Computed values

compound, theory, remark, static k value
amorphous 30.8Al2O3·46.2SiO2·23.1Y2O3, r2SCAN, a learned potential made the glass, 9.35
a-Al0.66Si0.34O0.8N0.58, r2SCAN, a learned potential made the glass, 8.685
a-Ge18Se82, r2SCAN, a learned potential made the glass, 7.647
amorphous Sb40S50Se10, r2SCAN, a learned potential made the glass, 23.3
amorphous Sn74Ga18Zn8 oxide, r2SCAN, a learned potential made the glass, 14.622
"a-Si65H35 (at.%, 1.802 g/cm3)", r2SCAN, a learned potential made the glass, 9.798
amorphous 42.9Al2O3·28.6TiO2·18.6SrO·10HfO2, r2SCAN, a learned potential made the glass, 12.602
a-Al0.73Si0.27O1.071N0.376, r2SCAN, a learned potential made the glass, 8.407
a-Si0.65Ca0.19La0.16O0.901N0.552, r2SCAN, a learned potential made the glass, 11.485
a-(SnO2)0.817(In2O3)0.112(Ga2O3)0.071, r2SCAN, a learned potential made the glass, 14.859
a-Sn13Ge20Sb20S47, r2SCAN, a learned potential made the glass, 26.269
amorphous 72.9HfO2·10.5Al2O3·16.6ZrO2, r2SCAN, a learned potential made the glass, 17.6
amorphous 41.1Al2O3·20.2Ta2O5·38.7ZrO2, r2SCAN, a learned potential made the glass, 14.438
amorphous Si60Al18Zr13Mg9 oxide, r2SCAN, a learned potential made the glass, 6.221
a-In9Ge23Sb5Se63, r2SCAN, a learned potential made the glass, 12.661
a-Si0.52B0.48O0.936N0.55, r2SCAN, a learned potential made the glass, 4.495
amorphous Si94B6 oxynitride with 60% N, r2SCAN, a learned potential made the glass, 6.56
amorphous Zr69Mg31 oxynitride with 23% N, r2SCAN, a learned potential made the glass, 22.251
amorphous In44Sn36Zn20 oxide, r2SCAN, a learned potential made the glass, 17.342
amorphous Al91Si9 oxide, r2SCAN, a learned potential made the glass, 9.140
amorphous Ge24Se76, r2SCAN, a learned potential made the glass, 7.466
amorphous 47.1B2O3·45.6SiO2·7.4SrO, r2SCAN, a learned potential made the glass, 4.111
amorphous 79.3GeO2·14.9Nb2O5·5.7TiO2, r2SCAN, a learned potential made the glass, 9.747
amorphous La60Al21Zr10Ta9 oxide, r2SCAN, a learned potential made the glass, 21.548
a-Ge11As36Se53, r2SCAN, a learned potential made the glass, 10.871
amorphous 71Ta2O5·29Sc2O3, r2SCAN, a learned potential made the glass, 17.974
a-Hf0.56La0.44O1.208N0.381, r2SCAN, a learned potential made the glass, 23.316
amorphous Zr55Hf45 oxide, r2SCAN, a learned potential made the glass, 20.584
amorphous 74SnO2·15.6Ga2O3·10.4ZnO, r2SCAN, a learned potential made the glass, 13.576
amorphous 58Al2O3·29La2O3·13Ta2O5, r2SCAN, a learned potential made the glass, 15.380
amorphous Ta86Ge14 oxide, r2SCAN, a learned potential made the glass, 16.133
amorphous 30.7Ta2O5·26.1WO3·14.4TiO2·28.8TeO2, r2SCAN, a learned potential made the glass, 19.730